Computed values

Compound  Space group  Case  Theory  Thermopower S with 1e+18 carriers/cm³ at 900 K [μV K⁻¹]  Thermopower S with 1e+19 carriers/cm³ at 900 K [μV K⁻¹]  Thermopower S with 1e+20 carriers/cm³ at 900 K [μV K⁻¹]  Thermopower S with 1e+21 carriers/cm³ at 900 K [μV K⁻¹]
actinium bromide  P6₃/m, #176  conduction-band electrons  r²SCAN + spin-orbit coupling  -608  -410  -221  -88